{"formula": "Ho3Co2Zn4", "sg": "C2/m, No. 12", "xc": "r²SCAN", "Neel temperature without 4f moments [K]": 425, "mean field temperature without 4f moments [K]": 523, "Curie Weiss temperature without 4f moments [K]": -145, "magnon bandwidth [meV]": 386, "fastest magnon speed [km/s]": 120}
{"formula": "TbCoSi", "sg": "P4/nmm, No. 129", "xc": "r²SCAN", "Neel temperature without 4f moments [K]": 68, "mean field temperature without 4f moments [K]": 97, "magnon bandwidth [meV]": 409, "fastest magnon speed [km/s]": 94, "slowest magnon speed [km/s]": 64}